First-principles data

Calculations on Sr(OH)2 (space group Pnma) with r²SCAN yield a volume of the unit cell (Z = 4) of 232.6 Å³ and a volume per atom of 11.63 Å³.